{"compound": "silicon (Si)", "system": "substitutional As next to substitutional Ga", "method": "r2SCAN meta-GGA", "pairing energy for As_Si• + Ga_Si′ ⇌ (As_Si-Ga_Si)× (energy released on pairing) [eV]": 0.71}
{"compound": "monoclinic hafnium dioxide", "system": "H in an interstitial position next to N in an interstitial position", "method": "HSE06 hybrid DFT", "remark": "H_i–N_i can rearrange into a lower defect; N_i can rearrange into a lower defect", "pairing energy for Fermi level at the host's own trapped hole's level (energy released on pairing) [eV]": -0.34, "pairing energy for Fermi level in the middle of the gap (energy released on pairing) [eV]": 1.00, "pairing energy for neutral pair from neutral constituents (energy released on pairing) [eV]": 3.87}
{"compound": "alpha-aluminium oxide", "system": "C-on-Al substitution next to a Ca-on-Al substitution", "method": "r2SCAN meta-GGA", "remark": "C_Al–Ca_Al(-4) has rearranged away from the named sites; the host may rearrange around C_Al–Ca_Al(-4); C_Al–Ca_Al(-4) may not be converged; the host may rearrange around C_Al(-3)", "pairing energy for C_Al′′′ + Ca_Al′ ⇌ (C_Al-Ca_Al)′′′′ (energy released on pairing) [eV]": -1.00}
{"compound": "hexagonal lanthanum(III) oxide", "space_group": "P-3m1, no. 164", "system": "N-on-O substitution next to a Sr-on-La substitution", "method": "PBE0", "remark": "N_O–Sr_La(+6) may not be converged; the host may rearrange around N_O(+7); N_O(+7) may not be converged", "pairing energy for N_O••••••• + Sr_La′ ⇌ (N_O-Sr_La)•••••• (energy released on pairing) [eV]": 1.07}
{"compound": "wurtzite AlN", "space_group": "P63mc", "system": "O on N's site next to Ti on Al's site", "method": "HSE06 hybrid DFT", "pairing energy for Fermi level at the valence band maximum (energy released on pairing) [eV]": -0.76, "pairing energy for Fermi level in the middle of the gap (energy released on pairing) [eV]": -0.46, "pairing energy for Fermi level at the conduction band minimum (energy released on pairing) [eV]": 0.61, "pairing energy for neutral pair from neutral constituents (energy released on pairing) [eV]": 1.57}
{"compound": "β-silicon nitride", "space_group": "P63/m, no. 176", "system": "O-on-N substitution next to a Si-on-N antisite", "method": "PBE0", "remark": "the host may rearrange around O_N(-1)", "pairing energy for O_N′ + Si_N′ ⇌ (O_N-Si_N)′′ (energy released on pairing) [eV]": 0.35}
{"compound": "4H-silicon carbide", "system": "S-on-C substitution next to a C self-interstitial", "method": "HSE06 hybrid DFT", "remark": "S_C–C_i(0) has rearranged away from the named sites", "pairing energy for Fermi level in the middle of the gap (energy released on pairing) [eV]": 0.72, "pairing energy for neutral pair from neutral constituents (energy released on pairing) [eV]": 2.92}
{"compound": "monoclinic gallia", "system": "Si-on-Ga substitution next to a vacancy on the O sublattice", "method": "HSE06 hybrid DFT", "pairing energy for Si_Ga• + V_O× ⇌ (Si_Ga-V_O)• (energy released on pairing) [eV]": -1.07}